Computed values

formula  symmetry  method  remark  result
TlDySe<sub>2</sub>  R-3m  r2SCAN + spin-orbit coupling  -  undoped conductivity σ divided by scattering time τ at 900 K 0.0020 ×10¹⁸ per Ω m s
Y<sub>3</sub>ScS<sub>6</sub>  P2<sub>1</sub>/m  r2SCAN + spin-orbit coupling  -  intrinsic σ/τ along the most conductive axis at 600 K 1.9e-05 ×10¹⁸ per Ω m s; intrinsic σ/τ along the most conductive axis at 900 K 0.0022 ×10¹⁸ per Ω m s; second-largest principal value of intrinsic σ/τ at 600 K 1.7e-05 ×10¹⁸ per Ω m s; second-largest principal value of intrinsic σ/τ at 900 K 0.0020 ×10¹⁸ per Ω m s; lowest principal conductivity over scattering time at 600 K without doping 6.2e-06 ×10¹⁸ per Ω m s; lowest principal conductivity over scattering time at 900 K without doping 0.00070 ×10¹⁸ per Ω m s
Ag<sub>2</sub>CdGeTe<sub>2</sub>Se<sub>2</sub>  Fmm2  r2SCAN + spin-orbit coupling  The undoped crystal's own electrons and holes change the coefficient by 10 μV/K or more up to 10¹⁹ per cm³ at 300 K, up to 10²⁰ at 600 K and up to 10²⁰ at 900 K, and the second set's often at heavier doping and lower temperature too. Those values, of which some even have their sign reversed, hang on the gap, and on giving electrons and holes the same relaxation time. r2SCAN usually makes a gap too narrow. HSE06 gives these bands a gap of 0.41 eV  undoped conductivity σ divided by scattering time τ at 300 K 0.43 ×10¹⁸ per Ω m s; undoped conductivity σ divided by scattering time τ at 600 K 1.5 ×10¹⁸ per Ω m s; undoped conductivity σ divided by scattering time τ at 900 K 3.2 ×10¹⁸ per Ω m s
SrAg<sub>2</sub>GeSe<sub>4</sub>  I222  HSE06 + spin-orbit coupling  -  undoped conductivity σ divided by scattering time τ at 600 K 0.0024 ×10¹⁸ per Ω m s; undoped conductivity σ divided by scattering time τ at 900 K 0.048 ×10¹⁸ per Ω m s